DFT results

crystal	space group	experiment	method	remark	result
barium oxide	P6₃/mmc	BaO (Fm-3m): refractive index 1.98 (at 589 nm, made by fusion); BaO (rocksalt, Fm-3m): electronic permittivity 3.83	r²SCAN and r²SCAN+rVV10	-	electronic permittivity 3.45; ionic permittivity 14.4; refractive index 1.86; birefringence 0.018; reflectance below the gap 0.090; electronic polarisability 5.27 Å³ per formula unit
SrCa₂AsN	P4/mmm	-	DFT-r2SCAN	-	electronic permittivity 8.01; refractive index 2.83; birefringence 0.180; reflectance below the gap 0.228; electronic polarisability 19.2 Å³ per formula unit; highest polar longitudinal frequency 443 cm-1
calcium chromite	Pnma	-	r²SCAN+U and HSE06	-	electronic permittivity 4.59; ionic permittivity 6.34; refractive index 2.14; birefringence 0.098; reflectance below the gap 0.132; electronic polarisability 9.33 Å³ per formula unit
Y2FeSbO7	Imma	-	DFT-HSE06	-	electronic permittivity 4.20; refractive index 2.05; birefringence 0.077; reflectance below the gap 0.118; electronic polarisability 16.5 Å³ per formula unit
LiSrN	P4₂/mmc	-	DFT-HSE06	-	electronic permittivity 5.33; refractive index 2.31; birefringence 0.201; reflectance below the gap 0.156; electronic polarisability 7.61 Å³ per formula unit
BiGaSnO5	C2/c	-	DFT-r2SCAN	has imaginary modes	electronic permittivity 4.79; refractive index 2.19; birefringence 0.112; reflectance below the gap 0.139; electronic polarisability 14.2 Å³ per formula unit; highest polar longitudinal frequency 754 cm-1
Gd2OSe2	Pnma	-	DFT-HSE06	-	electronic permittivity 6.09; refractive index 2.47; birefringence 0.174; reflectance below the gap 0.179; electronic polarisability 17.1 Å³ per formula unit
Ba₂Ag₂HfSe₅	C2/m	-	r²SCAN and r²SCAN+rVV10	-	electronic permittivity 8.14; ionic permittivity 25.4; refractive index 2.85; birefringence 0.390; reflectance below the gap 0.231; electronic polarisability 44.3 Å³ per formula unit
YGaF6	Fm-3m	-	DFT-r2SCAN	has imaginary modes	electronic permittivity 1.97; refractive index 1.40; birefringence 0.000; reflectance below the gap 0.028; electronic polarisability 7.75 Å³ per formula unit; highest polar longitudinal frequency 634 cm-1
K₃Na₂LiTeO₆	Cc	-	DFT-r2SCAN	-	electronic permittivity 2.79; ionic permittivity 7.05; refractive index 1.67; birefringence 0.033; reflectance below the gap 0.063; electronic polarisability 16.6 Å³ per formula unit
CaMgZn₂O₄	Cmc2₁	-	DFT-r2SCAN	-	electronic permittivity 3.52; lowest optical vibration at Γ 89 cm⁻¹; highest vibration at Γ, with the longitudinal shift 638 cm⁻¹; mean frequency of the polar vibrations 364 cm⁻¹
silver hexachlororhenate	R3̄	-	r²SCAN+rVV10 and HSE06	-	electronic permittivity 4.14; refractive index 2.03; birefringence 0.050; reflectance below the gap 0.116; electronic polarisability 24.7 Å³ per formula unit; highest polar longitudinal frequency 333 cm-1